1. GeSiS₄ in No. 82: derived from AMSET without the carriers' screening of phonons (r2SCAN's bands fitted to HSE06's, with spin-orbit coupling), and from the phonons' Boltzmann equation (r2SCAN) peak figure of merit with electrons at 600 K for the lattice scaled from 300 K 0.0477